Simulation summary

CaLaNi2S6 [Fm-3m, No. 225] by PET-OMat-S (machine-learned potential) => unit cell volume (Z = 4) 746.7 Å³